First-principles data

Q: What does HSE06 give for an oxygen–vacancy defect pair (O(i)–V(Si)) in β-N4Si3 (remark: v_Si–O_i(-4) may not be converged; the host may rearrange around v_Si–O_i(-5); v_Si–O_i(-5) may not be converged; v_Si–O_i can rearrange into a lower defect)?
A: The (4-/5-) CTL above the VBM is 4.12 eV and the (4-/5-) CTL below the CBM is 1.66 eV.

Q: What does r²SCAN+rVV10 give for Mn6Po4Sn (I4/mmm)?
A: The total magnetic moment per atom is 0.00 Bohr magnetons per atom.

Q: What does r2SCAN give for Cu5Au2Zn4 (C2/m)?
A: The CIELAB lightness L* is 87, the CIELAB a* is 9, the CIELAB b* is 17 and the metric chroma C*ab is 19.

Q: What does r2SCAN give for CsPa(AsO4)2 (P-3m1)?
A: The Cs 5p orbital occupancy per atom is 6.0, the normalized first moment of the occupied Cs 5p projected density of states about the VBM is -5.56 eV, the Pa 6d orbital occupancy per atom is 1.6, the normalized first moment of the occupied Pa 6d projected density of states about the VBM is -3.57 eV, the Pa 5f orbital occupancy per atom is 1.5 and the normalized first moment of the occupied Pa 5f projected density of states about the VBM is -2.51 eV.

Q: What does r2SCAN give for Na2PuSSe2 (C2/m)?
A: The b-axis hole effective mass is 0.61 m₀, the hole effective mass at 5 degrees from the crystallographic c direction is 3.4 m₀ and the effective mass of holes at 5° to the bc-plane normal is 5.2 m₀.

Q: What does HSE06 give for BaPdS3Zr (P21/m)?
A: The calculated VBM–CBM gap is 0.41 eV.

Q: What does r²SCAN+rVV10 give for C15H12N4OS (P-1)?
A: The energy above hull (E_hull) is 222 meV/atom, the atomisation energy per atom is 5.16 eV/atom and the mass per unit volume is 1.59 g cm⁻³.

Q: What does r²SCAN+SOC give for AuSbYb (P63mc) (remark: The undoped crystal's own electrons and holes change the coefficient by 10 μV/K or more up to 10²¹ per cm³ at 300 K, up to 10²¹ at 600 K and up to 10²¹ at 900 K, and the second set's often at heavier doping and lower temperature too. Those values, of which some even have their sign reversed, hang on the overlap, and on giving electrons and holes the same relaxation time. r2SCAN can close a real gap)?
A: The intrinsic S at T = 300 K (DOS scattering model) is -37 uV/K, the intrinsic S at T = 600 K (DOS scattering model) is -71 uV/K and the intrinsic S at T = 900 K (DOS scattering model) is -72 uV/K.